Compound & Symmetry & Theory & Total-energy difference E − E_Cmmm [meV atom⁻¹] \\
\hline
cubic MoW & No. 227 & EAM (force field) & 2.75 \\